Q: What does r²SCAN+D3(BJ)-ATM give for AgC2ZnZr (#119)?
A: The unit cell volume (Z = 2) is 187.5 Å³.